Compound  Symmetry  Case  Functional  Remark  Result
Hf₃O₃N₂  Cm, monoclinic  manganese at the hafnium position (Mn_Hf), site 2a at 0.73 0 0.88  r²SCAN with HSE06 band edges  -  unpaired electron count at charge +3 0.00; unpaired electron count at charge +2 1; unpaired electron count at charge +1 2; unpaired electron count at charge 0 3; unpaired electron count at charge -1 4; unpaired electron count at charge -2 5
argutite (germania)  -  silicon at the germanium position (Si_Ge)  r²SCAN with HSE06 band edges  -  unpaired electron count at charge +1 1; unpaired electron count at charge 0 0.00
C8H8O2  P21/c  C vacancy, site 4e at 0.16 0.02 0.38  r²SCAN+rVV10 with HSE06 band edges  -  unpaired electron count at charge +1 1; unpaired electron count at charge 0 0.00
black P  Cmce  Se on P's site  r²SCAN+rVV10 with HSE06 band edges  -  unpaired electron count at charge +1 0.00; unpaired electron count at charge 0 1
BaY2Si2O7F2  P-1  O on F's site, site 2i at 0.35 0.48 0.07  r²SCAN with HSE06 band edges  -  unpaired electron count at charge +1 0.00; unpaired electron count at charge 0 1; unpaired electron count at charge -1 0.00
Na₃Ag₃W₂O₆F₆  R3̄, rhombohedral  oxygen vacancy (V_O)  r²SCAN with HSE06 band edges  further charges may be stable  unpaired electron count at charge +2 0.00; unpaired electron count at charge 0 0.00; unpaired electron count at charge -1 1; unpaired electron count at charge -2 0.00
matlockite-type strontium chlorofluoride  -  lanthanum at the strontium position (La_Sr)  r²SCAN with HSE06 band edges  -  unpaired electron count at charge +1 0.00; unpaired electron count at charge 0 1
SrAl2Sb2O7  R32  N on O's site, site 18f at -0.0 0.61 0.07  r²SCAN with HSE06 band edges  -  unpaired electron count at charge +1 0.00; unpaired electron count at charge 0 1; unpaired electron count at charge -1 0.00
Mg2GeSiN4  Pmn21  Sb on Ge's site  r²SCAN with HSE06 band edges  -  unpaired electron count at charge +1 0.00; unpaired electron count at charge 0 1; unpaired electron count at charge -1 0.00
β-Ca₃Al₂N₄  -  magnesium at the aluminum position (Mg_Al)  r²SCAN with HSE06 band edges  further charges may be stable  unpaired electron count at charge 0 1; unpaired electron count at charge -1 0.00
Mg₃WN₄  Pmn2₁, orthorhombic  tungsten-on-magnesium antisite (W_Mg), site 4b at 0.25 0.33 0.5  r²SCAN with HSE06 band edges  -  unpaired electron count at charge +4 0.00; unpaired electron count at charge +3 1; unpaired electron count at charge +2 2; unpaired electron count at charge +1 1; unpaired electron count at charge 0 0.00; unpaired electron count at charge -1 1
corundum-type Mg₄Nb₂O₉  -  niobium self-interstitial (Nbᵢ)  r²SCAN with HSE06 band edges  -  unpaired electron count at charge +5 0.00; unpaired electron count at charge +4 1; unpaired electron count at charge +3 0.00; unpaired electron count at charge +2 1; unpaired electron count at charge +1 0.00; unpaired electron count at charge 0 1
tetragonal lithium metaborate  -  nitrogen at the oxygen position (N_O)  r²SCAN with HSE06 band edges  -  unpaired electron count at charge +2 1; unpaired electron count at charge +1 0.00; unpaired electron count at charge 0 1; unpaired electron count at charge -1 0.00
W₂O₃(PO₄)₂  Pnma, orthorhombic  nitrogen at the oxygen position (N_O), site 4c at 0.49 0.25 0.11  r²SCAN with HSE06 band edges  further charges may be stable  unpaired electron count at charge +3 0.00; unpaired electron count at charge +2 1; unpaired electron count at charge +1 0.00; unpaired electron count at charge -1 0.00
antimony(III) sulfate (Sb₂(SO₄)₃)  P2₁/c, monoclinic  copper interstitial defect (Cuᵢ)  r²SCAN with HSE06 band edges  -  unpaired electron count at charge +2 1; unpaired electron count at charge +1 0.00; unpaired electron count at charge 0 1; unpaired electron count at charge -1 0.00
auric oxide (Au₂O₃)  Fdd2, orthorhombic  nitrogen at the oxygen position (N_O), site 16b at 0.02 0.33 0.13  r²SCAN with HSE06 band edges  -  unpaired electron count at charge 0 1; unpaired electron count at charge -1 0.00
Cu₂TiSe₃  C2/m, monoclinic  titanium self-interstitial (Tiᵢ)  r²SCAN with HSE06 band edges  further charges may be stable  unpaired electron count at charge +3 1
CsOH·3H₂O  P2₁/c, monoclinic  strontium at the cesium position (Sr_Cs)  r²SCAN+rVV10 with HSE06 band edges  -  unpaired electron count at charge +1 0.00; unpaired electron count at charge 0 1
half-Heusler NbRuSb  F-43m  Nb vacancy  r²SCAN with HSE06 band edges  -  unpaired electron count at charge +1 0.00; unpaired electron count at charge -2 3; unpaired electron count at charge -3 2
K₂GeSe₃  P1̄, triclinic  bromine at the selenium position (Br_Se), site 2i at 0.37 0.81 0.92  r²SCAN+rVV10 with HSE06 band edges  -  unpaired electron count at charge +1 0.00; unpaired electron count at charge 0 1; unpaired electron count at charge -1 0.00
strontium gallate (SrGa₂O₄)  P2₁/c, monoclinic  manganese at the gallium position (Mn_Ga), site 4e at 0.22 0.56 0.37  r²SCAN with HSE06 band edges  further charges may be stable  unpaired electron count at charge +2 2; unpaired electron count at charge +1 3; unpaired electron count at charge 0 4; unpaired electron count at charge -1 5
Ba₃ThSe₅S₂  Imm2, orthorhombic  arsenic at the sulfur position (As_S)  r²SCAN+rVV10 with HSE06 band edges  -  unpaired electron count at charge +1 0.00; unpaired electron count at charge 0 1; unpaired electron count at charge -1 0.00
ferroelectric orthorhombic hafnia  -  iridium at the hafnium position (Ir_Hf)  r²SCAN with HSE06 band edges  further charges may be stable  unpaired electron count at charge +3 2; unpaired electron count at charge 0 1; unpaired electron count at charge -1 0.00; unpaired electron count at charge -3 0.00
SrCa₃Hf₄O₁₂  Pm, monoclinic  cerium at the calcium position (Ce_Ca), site 1b at 0.98 0.5 0.91  r²SCAN with HSE06 band edges  -  unpaired electron count at charge +2 0.00; unpaired electron count at charge +1 1; unpaired electron count at charge 0 2